the potassium iron oxide KFeO2 [I-42d, #122] was studied in r²SCAN, where its unit cell volume (Z = 4) equals 249.4 Å³ and its volume per atom equals 15.59 Å³.
Within r²SCAN, the lanthanum cobalt germanide LaCo6Ge6 [P6/mmm, #191] is found to have a unit cell volume (13 atoms) of 181.7 Å³.